Formula, Space group, System, Functional, Remark, Result, experiment
In2Se3-tet on Bi2Te3, -, -, r2SCAN+rVV10, -, binding energy per unit area 12.60 meV Å⁻²; separation between the two sheets 3.599 Å, -
BaAgZn2, Fm-3m, -, HSE12s, -, average DOS within approximately ±0.2 eV of the Fermi level 0.820 states/eV per atom; mean Fermi speed 4.532 10⁵ m/s, -
BiSn4V15O48, P1, -, r2SCAN meta-GGA, -, D_calc 3.64 g/cc; energy above the lowest-energy combination of other phases 70 meV atom⁻¹; cohesive energy Ec 5.47 eV per atom, -
ordered GeHf₀.₅Ti₀.₅O₃, R3m, "neutral point defect V_{O} (site 1 of 2), pure-element reservoirs, 40-atom supercell", optB86b-vdW, doubtful: it includes the strain energy of another functional's geometry, formation enthalpy 5.30 eV, -
monoclinic gallium oxide, -, -1% uniaxial deformation along [010], PBE0, -, calculated energy band gap 4.93 eV, unstrained Ga2O3 (C2/m): band gap = 4.9 eV (bulk)
a-Ge₄₁As₂₈Te₃₁, -, -, r2SCAN+rVV10, a learned potential made the glass, material density 5.36 g/cc, -
TiRhAs (112) surface, Pnma, -, DFT (PBEsol), -, electron work function 4.47 eV, -
OsGa₃, P4₂/mnm, evaluated at temperature T = 300 K, r2SCAN meta-GGA, -, κL along a in a single 100 nm grain 4.0 W/(m·K); intragranular κ_lat along the b axis (grain size 100 nm) 4.0 W/(m·K); phonon thermal conductivity in the c direction inside one 100 nm grain 3.3 W/(m·K), -